Computed values

V4Cr2Ga [R-3m, rhombohedral]
functional: r2SCAN
average Bader volume of V: 12.5 Å3
average Bader volume of Cr: 14.0 Å3
average Bader volume of Ga: 16.6 Å3

La2GeSi2 [C2/m, monoclinic]
functional: r2SCAN
volume per atom: 24 Å³/atom

ZrBi3 [Cmcm, orthorhombic]
functional: r²SCAN+rVV10
D(E_F) with spin-orbit interaction: 0.58 per eV per atom

CaPbZnCl6 [P-31c]
functional: r²SCAN+rVV10
energy above the convex hull: 49 meV/atom
cohesive energy (E_coh): 3.50 eV atom⁻¹
theoretical density: 3.69 g/cc
formation energy with SOC: -1.813 eV atom⁻¹

amorphous TiO2-Ta2O5-Bi2O3 (16 mol% Ta2O5 and 12.2 mol% Bi2O3, balance TiO2)
functional: r²SCAN with HSE06's shift
remark: a learned potential made the glass
computed Tauc gap: 4.029 eV
n(633 nm): 2.301

EuAsO2Br [P2_1/m, monoclinic]
functional: r2SCAN
m_e* (DOS): 2.9 m_0
effective DOS N_c (T = 300 K): 1.2e+20 per cm³
energy distance to the next-lowest conduction band with the same spin orientation: 0.36 eV
absolute energy difference between the majority- and minority-spin conduction band edges: 0.05 eV
density-of-states mass m_d* for holes: 29 m_0
VB effective density of states at 300 K: 3.9e+21 per cm³

KNaHg2Br6 [R-3, rhombohedral]
functional: r²SCAN+rVV10
potassium 3p occupation number per atom: 6.0
K 3p-band center vs. VBM (occupied states): -11.51 eV
mercury 5d occupation number per atom: 10
Hg 5d-band center vs. VBM (occupied states): -5.42 eV
bromine 4p occupation number per atom: 5.6
Br 4p-band center vs. VBM (occupied states): -1.00 eV

Li3MnNbO6 [C2, monoclinic]
functional: r²SCAN+U
energy above the convex hull: 54 meV/atom
theoretical density: 4.08 g/cc